[r2SCAN meta-GGA] Pt2GaGe (#59): density of states at the Fermi level = 0.33 per eV per atom
[r2SCAN+rVV10] SrPdSnSb (#63): density of states at the Fermi level = 0.45 per eV per atom
[r2SCAN meta-GGA] Th4Si3S (#139): density of states at the Fermi level = 0.41 per eV per atom
[r2SCAN meta-GGA] MoFeAs2 (#26): density of states at the Fermi level = 0.52 per eV per atom
[r2SCAN meta-GGA] VAl (#11): density of states at the Fermi level = 0.046 per eV per atom
[r2SCAN meta-GGA] ordered RhIn0.75Al0.25 (#123): density of states at the Fermi level = 0.28 per eV per atom
[r2SCAN meta-GGA] antiperovskite Mn3ZnN (#221): density of states at the Fermi level = 0.37 per eV per atom
[r2SCAN meta-GGA] Sc4MgRu3 (#123): density of states at the Fermi level = 0.50 per eV per atom
[r2SCAN meta-GGA] Ca2YAgAu2In3 (#38): density of states at the Fermi level = 0.62 per eV per atom
[r2SCAN meta-GGA] Sr2Zn5Ge (#63): density of states at the Fermi level = 0.58 per eV per atom
[r2SCAN meta-GGA] Mg4PtBi (#15): density of states at the Fermi level = 0.33 per eV per atom